Simulation summary

Task: estimate the r²SCAN+rVV10 result for HgAgSe2 [R-3m].
Answer: relative energy of the chalcopyrite form 46 meV per atom